First-principles data

* thiospinel CuV2S4: HSEsol magnetic moment 3.00 μB/formula unit
* Li3NpO5 [Cmcm]: r2SCAN+rVV10 net moment 0.00 μB/formula unit
* Mg3InGaO6 [R3m]: r2SCAN net magnetic moment per f.u. 0.00 Bohr magnetons
* TiV2S3Se3 [P3m1]: r2SCAN+SOC (remark: another spin order may be lower) net magnetic moment 2.07 μB/formula unit
* TlTa2Se4 [P-3m1]: r2SCAN net moment per formula unit 0.00 μB
* Ta2Co3Ir [R-3m]: LDA (remark: another spin order may be lower) net magnetic moment 1.66 μB per formula unit
* LaH(CN2) [Cmcm]: r2SCAN+rVV10 total magnetic moment per formula unit 0.00 μB
* LaCuSb2O7Cl [P4/mmm]: r2SCAN (remark: another spin order may be lower) net magnetic moment per f.u. 1.05 Bohr magnetons
* Cs3Ag2HgF9 [P-3m1]: r2SCAN net magnetic moment per f.u. 0.00 Bohr magnetons
* Li2LaSb [Fm-3m]: r2SCAN net moment 0.00 μB/formula unit
* K2NpPuSe4 [P2/m]: r2SCAN+rVV10 magnetic moment per formula unit 9.00 μB
* FeRh2Zn [P4/mmm]: r2SCAN total spin moment 4.6 μB/formula unit
* Sr4BeSb2Te2 [P42/mmc]: r2SCAN+rVV10 magnetic moment per formula unit 0.00 μB
* RbFeS2 [Immm]: r2SCAN+rVV10 total magnetic moment 0.00 μB per formula unit
* Ru3B2 [P63/mmc]: r2SCAN net magnetic moment 0.2 μB/formula unit
* RbFeO6Cl [P312]: PBEsol+U+SOC (remark: another spin order may be lower) total spin moment 2.00 μB/formula unit